r²SCAN + SOC gives electron transport in LiRbS [P4/nmm] a maximum power factor per unit relaxation time (PF/τ) at room temperature of 2.4 ×10¹⁰ W/(m K² s), a maximum power factor per unit relaxation time (PF/τ) at 600 K of 8.2 ×10¹⁰ W/(m K² s) and a maximum power factor per unit relaxation time (PF/τ) at 900 K of 18 ×10¹⁰ W/(m K² s).
r²SCAN + SOC gives holes in RbAuF6 [R-3] (remark: The holes are so heavy that they may hop rather than move in bands, which the calculation assumes) a maximum power factor per unit relaxation time (PF/τ) at room temperature of 4.7 ×10¹⁰ W/(m K² s), a maximum power factor per unit relaxation time (PF/τ) at 600 K of 3.2 ×10¹⁰ W/(m K² s) and a maximum power factor per unit relaxation time (PF/τ) at 900 K of 2.5 ×10¹⁰ W/(m K² s).
HSE06 + SOC predicts that holes in antifluorite Na2S [Fm-3m] has a maximum power factor per unit relaxation time (PF/τ) at room temperature of 31 ×10¹⁰ W/(m K² s), a maximum power factor per unit relaxation time (PF/τ) at 600 K of 63 ×10¹⁰ W/(m K² s) and a maximum power factor per unit relaxation time (PF/τ) at 900 K of 78 ×10¹⁰ W/(m K² s).
HSE06 + SOC predicts that electron transport in AlGeO₃ [P3̄1m] has a maximum power factor per unit relaxation time (PF/τ) at room temperature of 2.7 ×10¹⁰ W/(m K² s), a maximum power factor per unit relaxation time (PF/τ) at 600 K of 7.2 ×10¹⁰ W/(m K² s) and a maximum power factor per unit relaxation time (PF/τ) at 900 K of 13 ×10¹⁰ W/(m K² s).
HSE06 + SOC gives holes in monoclinic GaTe a maximum power factor per unit relaxation time (PF/τ) at room temperature of 6.3 ×10¹⁰ W/(m K² s), a maximum power factor per unit relaxation time (PF/τ) at 600 K of 13 ×10¹⁰ W/(m K² s) and a maximum power factor per unit relaxation time (PF/τ) at 900 K of 20 ×10¹⁰ W/(m K² s).
HSE06 + SOC predicts that holes in TiK₂HF₇ [P2₁/m] (remark: The holes are so heavy that they may hop rather than move in bands, which the calculation assumes) has a maximum power factor per unit relaxation time (PF/τ) at room temperature of 8.0 ×10¹⁰ W/(m K² s), a maximum power factor per unit relaxation time (PF/τ) at 600 K of 6.1 ×10¹⁰ W/(m K² s) and a maximum power factor per unit relaxation time (PF/τ) at 900 K of 4.8 ×10¹⁰ W/(m K² s).
r²SCAN + SOC predicts that holes in Al₂CaSi₂ [P3̄m1] (remark: The undoped crystal's own electrons and holes change the coefficient by 10 μV/K or more up to 10²⁰ per cm³ at 300 K, up to 10²⁰ at 600 K and up to 10²¹ at 900 K, and the second set's often at heavier doping and lower temperature too. Those values, of which some even have their sign reversed, hang on the overlap, and on giving electrons and holes the same relaxation time. r2SCAN can close a real gap. HSE06 gives these bands no gap) has a maximum power factor per unit relaxation time (PF/τ) at room temperature of 5.2 ×10¹⁰ W/(m K² s), a maximum power factor per unit relaxation time (PF/τ) at 600 K of 14 ×10¹⁰ W/(m K² s) and a maximum power factor per unit relaxation time (PF/τ) at 900 K of 20 ×10¹⁰ W/(m K² s).
HSE06 + SOC predicts that electron transport in Sr₂NF [Fd3̄m] has a maximum power factor per unit relaxation time (PF/τ) at room temperature of 2.5 ×10¹⁰ W/(m K² s), a maximum power factor per unit relaxation time (PF/τ) at 600 K of 9.9 ×10¹⁰ W/(m K² s) and a maximum power factor per unit relaxation time (PF/τ) at 900 K of 26 ×10¹⁰ W/(m K² s).
r²SCAN + SOC gives electron transport in Ti₂PbO₆ [C2/m] a maximum power factor per unit relaxation time (PF/τ) at room temperature of 7.2 ×10¹⁰ W/(m K² s), a maximum power factor per unit relaxation time (PF/τ) at 600 K of 20 ×10¹⁰ W/(m K² s) and a maximum power factor per unit relaxation time (PF/τ) at 900 K of 34 ×10¹⁰ W/(m K² s).
HSE06 + SOC predicts that electrons in Hg3BeTe4 [I-42m] has a peak relaxation-time-normalized power factor at 600 K with S at least 100 μV K⁻¹ in absolute value of 2.5 ×10¹⁰ W/(m K² s) and a peak relaxation-time-normalized power factor at 900 K with S at least 100 μV K⁻¹ in absolute value of 5.7 ×10¹⁰ W/(m K² s).
HSE06 + SOC gives electron transport in Ba₃Sb₂P [P6̄2m] a peak relaxation-time-normalized power factor at room temperature with S at least 100 μV K⁻¹ in absolute value of 15 ×10¹⁰ W/(m K² s).
r²SCAN + SOC gives holes in AlLaSrO₄ [I4mm] a maximum power factor per unit relaxation time (PF/τ) at room temperature of 28 ×10¹⁰ W/(m K² s), a maximum power factor per unit relaxation time (PF/τ) at 600 K of 52 ×10¹⁰ W/(m K² s) and a maximum power factor per unit relaxation time (PF/τ) at 900 K of 63 ×10¹⁰ W/(m K² s).
r²SCAN + SOC predicts that holes in AlRbAs₂O₇ [P1̄] (remark: The holes are so heavy that they may hop rather than move in bands, which the calculation assumes) has a maximum power factor per unit relaxation time (PF/τ) at room temperature of 7.4 ×10¹⁰ W/(m K² s), a maximum power factor per unit relaxation time (PF/τ) at 600 K of 8.6 ×10¹⁰ W/(m K² s) and a maximum power factor per unit relaxation time (PF/τ) at 900 K of 8.7 ×10¹⁰ W/(m K² s).
HSE06 + SOC predicts that holes in chalcopyrite ZnGeAs₂ [I4̄2d] has a maximum power factor per unit relaxation time (PF/τ) at room temperature of 7.6 ×10¹⁰ W/(m K² s), a maximum power factor per unit relaxation time (PF/τ) at 600 K of 28 ×10¹⁰ W/(m K² s) and a maximum power factor per unit relaxation time (PF/τ) at 900 K of 55 ×10¹⁰ W/(m K² s).
r²SCAN + SOC predicts that electron transport in Nb₂ZnSr₃O₉ [P3̄m1] has a peak relaxation-time-normalized power factor at room temperature with S at least 100 μV K⁻¹ in absolute value of 12 ×10¹⁰ W/(m K² s).
r²SCAN + SOC predicts that electron transport in ZrSrGe₂O₇ [C2] has a maximum power factor per unit relaxation time (PF/τ) at room temperature of 2.9 ×10¹⁰ W/(m K² s), a maximum power factor per unit relaxation time (PF/τ) at 600 K of 7.6 ×10¹⁰ W/(m K² s) and a maximum power factor per unit relaxation time (PF/τ) at 900 K of 13 ×10¹⁰ W/(m K² s).